DFT results

VWSe<sub>2</sub>S<sub>2</sub> in P-6m2 by r2SCAN+rVV10 -> vibrational entropy (50 K) 12.0 J/(mol K), vibrational entropy (100 K) 43.2 J/(mol K), vibrational entropy (200 K) 107.4 J/(mol K), vibrational entropy (298 K) 157.2 J/(mol K), vibrational entropy (600 K) 255.0 J/(mol K), vibrational entropy (1000 K) 330.0 J/(mol K)
AsP in R-3m by r2SCAN+rVV10 -> vibrational entropy (50 K) 5.8 J/(mol K), vibrational entropy (100 K) 18.4 J/(mol K), vibrational entropy (200 K) 41.6 J/(mol K), vibrational entropy (298 K) 58.6 J/(mol K), vibrational entropy (600 K) 91.6 J/(mol K), vibrational entropy (1000 K) 116.6 J/(mol K)
Rb<sub>2</sub>NaCo(CN)<sub>6</sub> in P2<sub>1</sub>/c by r²SCAN -> vibrational entropy (50 K) 62 J/(mol K), vibrational entropy (100 K) 152 J/(mol K), vibrational entropy (200 K) 296 J/(mol K), vibrational entropy (298 K) 406 J/(mol K), vibrational entropy (600 K) 629 J/(mol K), vibrational entropy (1000 K) 810 J/(mol K)
Ba<sub>2</sub>ZnHfS<sub>5</sub> in Cmc2<sub>1</sub> by r2SCAN+rVV10 -> vibrational entropy (50 K) 39.6 J/(mol K), vibrational entropy (100 K) 109.8 J/(mol K), vibrational entropy (200 K) 225.0 J/(mol K), vibrational entropy (298 K) 305.1 J/(mol K), vibrational entropy (600 K) 456.3 J/(mol K), vibrational entropy (1000 K) 569.7 J/(mol K)
BiMgO(AsO<sub>4</sub>) in P-1 by r²SCAN -> vibrational entropy (50 K) 13.6 J/(mol K), vibrational entropy (100 K) 44.0 J/(mol K), vibrational entropy (200 K) 107.2 J/(mol K), vibrational entropy (298 K) 160.8 J/(mol K), vibrational entropy (600 K) 278.4 J/(mol K), vibrational entropy (1000 K) 374.4 J/(mol K)
spinel ZnSc<sub>2</sub>S<sub>4</sub> by r²SCAN -> vibrational entropy (50 K) 11.9 J/(mol K), vibrational entropy (100 K) 49.7 J/(mol K), vibrational entropy (200 K) 128.8 J/(mol K), vibrational entropy (298 K) 188.3 J/(mol K), vibrational entropy (600 K) 303.8 J/(mol K), vibrational entropy (1000 K) 391.3 J/(mol K)
Rb2WS4 in Pnma by r2SCAN+rVV10 -> vibrational entropy (50 K) 56.0 J/(mol K), vibrational entropy (100 K) 123.9 J/(mol K), vibrational entropy (200 K) 216.3 J/(mol K), vibrational entropy (298 K) 277.2 J/(mol K), vibrational entropy (600 K) 393.4 J/(mol K), vibrational entropy (1000 K) 480.9 J/(mol K)
Na<sub>3</sub>Ca<sub>2</sub>BiO<sub>6</sub> in Fddd by r²SCAN -> vibrational entropy (50 K) 13 J/(mol K), vibrational entropy (100 K) 59 J/(mol K), vibrational entropy (200 K) 169 J/(mol K), vibrational entropy (298 K) 262 J/(mol K), vibrational entropy (600 K) 451 J/(mol K), vibrational entropy (1000 K) 600 J/(mol K)
ErO(OH) in P2<sub>1</sub>/m by r²SCAN -> vibrational entropy (50 K) 4.8 J/(mol K), vibrational entropy (100 K) 17.6 J/(mol K), vibrational entropy (200 K) 46.8 J/(mol K), vibrational entropy (298 K) 72.0 J/(mol K), vibrational entropy (600 K) 127.2 J/(mol K), vibrational entropy (1000 K) 172.0 J/(mol K)
α-SmB3O6 by r²SCAN -> vibrational entropy (50 K) 7 J/(mol K), vibrational entropy (100 K) 31 J/(mol K), vibrational entropy (200 K) 85 J/(mol K), vibrational entropy (298 K) 134 J/(mol K), vibrational entropy (600 K) 255 J/(mol K), vibrational entropy (1000 K) 366 J/(mol K)
Sr<sub>2</sub>Sn(OH)<sub>8</sub> in P2<sub>1</sub>/c by r²SCAN -> vibrational entropy (50 K) 21 J/(mol K), vibrational entropy (100 K) 78 J/(mol K), vibrational entropy (200 K) 196 J/(mol K), vibrational entropy (298 K) 294 J/(mol K), vibrational entropy (600 K) 521 J/(mol K), vibrational entropy (1000 K) 714 J/(mol K)
BaPt2O6 in P-31m by r²SCAN -> vibrational entropy (50 K) 24.3 J/(mol K), vibrational entropy (100 K) 63.9 J/(mol K), vibrational entropy (200 K) 136.8 J/(mol K), vibrational entropy (298 K) 198.9 J/(mol K), vibrational entropy (600 K) 333.0 J/(mol K), vibrational entropy (1000 K) 442.8 J/(mol K)
Ga<sub>5</sub>As<sub>3</sub>S<sub>3</sub> in Pmm2 by r²SCAN -> vibrational entropy (50 K) 38 J/(mol K), vibrational entropy (100 K) 112 J/(mol K), vibrational entropy (200 K) 244 J/(mol K), vibrational entropy (298 K) 340 J/(mol K), vibrational entropy (600 K) 522 J/(mol K), vibrational entropy (1000 K) 661 J/(mol K)
SrAuScS3 in P21/m by r²SCAN -> vibrational entropy (50 K) 22.8 J/(mol K), vibrational entropy (100 K) 66.6 J/(mol K), vibrational entropy (200 K) 142.8 J/(mol K), vibrational entropy (298 K) 196.2 J/(mol K), vibrational entropy (600 K) 297.0 J/(mol K), vibrational entropy (1000 K) 372.6 J/(mol K)
BaSi6N8 in Imm2 by r²SCAN -> vibrational entropy (50 K) 10 J/(mol K), vibrational entropy (100 K) 38 J/(mol K), vibrational entropy (200 K) 110 J/(mol K), vibrational entropy (298 K) 183 J/(mol K), vibrational entropy (600 K) 372 J/(mol K), vibrational entropy (1000 K) 543 J/(mol K)
ScCoGe in Pnma by r²SCAN -> vibrational entropy (50 K) 4.5 J/(mol K), vibrational entropy (100 K) 22.2 J/(mol K), vibrational entropy (200 K) 58.8 J/(mol K), vibrational entropy (298 K) 85.2 J/(mol K), vibrational entropy (600 K) 135.3 J/(mol K), vibrational entropy (1000 K) 173.1 J/(mol K)